Simulation summary

Task: estimate the r2SCAN+rVV10 result for 1T-hafnium diselenide.
Answer: conventional cell volume 75.57 Å³, number of atoms in the cell 3 and volume per atom 25.19 Å³

Task: estimate the PET-OMat-S (machine-learned potential) result for the yttrium scandium gallium nitride YSc$_{2}$GaN$_{4}$ (I-4m2).
Answer: conventional cell volume (16 atoms) 194.1 Å³ and volume per atom 12.13 Å³

Q: What does r2SCAN give for intermetallic PdPtCuSn (F-43m)?
A: The conventional cell volume is 248.2 Å³ and the number of atoms in the cell is 16.

Task: estimate the rVV10 result for Hf$_{2}$ZrS$_{2}$Te$_{3}$Se (Cm).
Answer: conventional cell volume 500.4 Å³ and number of atoms in the cell 18

Task: estimate the SevenNet-l3i5 (machine-learned potential) result for aluminium telluride (Al$_{2}$Te$_{3}$) (Imm2).
Answer: conventional cell volume 333.6 Å³ and number of formula units Z 2

Q: What does PBEsol give for the niobium tungsten silicide Nb$_{2}$WSi$_{6}$ (C222)?
A: The conventional cell volume (Z = 2) is 251.9 Å³.

Q: What does r2SCAN give for In$_{3}$PSb$_{2}$ (P3m1)?
A: The conventional cell volume (Z = 2) is 383.4 Å³.

Task: estimate the LDA result for the sodium lithium yttrium selenide NaLiY$_{2}$Se$_{4}$ (Cm).
Answer: conventional cell volume (16 atoms) 364.0 Å³ and volume per atom 22.75 Å³

Task: estimate the Stillinger-Weber (force field) result for ordered ZnS$_{0.5}$Se$_{0.5}$ (P-4m2).
Answer: conventional cell volume 170.8 Å³ and number of atoms in the cell 8

Task: estimate the PBEsol result for intermetallic Ba$_{4}$Cu$_{3}$Zn (Pmm2).
Answer: conventional cell volume (8 atoms) 257.4 Å³ and volume per atom 32.17 Å³

Q: What does r2SCAN give for LiBaB3O6 (C2221)?
A: The conventional cell volume is 625.2 Å³ and the number of formula units Z is 4.

Q: What does r2SCAN+D3(BJ)-ATM give for Mg$_{2}$Cd$_{2}$CaZnS$_{6}$ (Cm)?
A: The conventional cell volume (24 atoms) is 575.6 Å³.

Task: estimate the revTPSS result for Ba2YInTe5 (Cmc21).
Answer: conventional cell volume 1305 Å³, number of formula units Z 4 and volume per atom 36.24 Å³

Q: What does MACE-MPA-0 (machine-learned potential) give for SnZr2GeO8 (P-4m2)?
A: The conventional cell volume is 137.2 Å³ and the number of formula units Z is 1.

Q: What does r2SCAN give for the scandium iridium oxide ScIr$_{2}$O$_{6}$ (P-31m)?
A: The conventional cell volume is 102.0 Å³ and the number of formula units Z is 1.

Task: estimate the r2SCAN+rVV10 result for Ti$_{3}$C$_{2}$Bi$_{2}$ (R-3m).
Answer: conventional cell volume (hexagonal axes) 355.9 Å³, number of atoms in the cell 21 and volume per atom 16.95 Å³